LiClF6 (R-3) | DFT (PBEsol) (remark: doubtful: it relaxed to a cell whose proportions differ from the given one's by over 8%) | bulk elastic modulus 8 GPa
CaAl<sub>2</sub>P<sub>2</sub> (P6<sub>3</sub>/mmc) | r2SCAN meta-GGA | bulk elastic modulus 73 GPa